DFT results

Hf5Co2In4 (Pbam) by r²SCAN -> maximum integrated spin magnetization within an atomic sphere 1.03 Bohr magnetons, splitting between spin-up and spin-down bands averaged over the top 1 eV of filled states 0.021 eV, average spin splitting in the lowest 1 eV of unoccupied states 0.022 eV, ΔE (lowest non-altermagnetic order minus lowest altermagnetic order) -0.3 meV per magnetic atom